DFT results

Ho2Ni2In (space group P4/mbm) / r²SCAN / spectral extent of optical hyperbolicity: 0.00 eV / interband ε_2 averaged over 800–2500 nm: 43
CaRhAs2 (space group Pnma) / r²SCAN / formation enthalpy: -0.89 eV per atom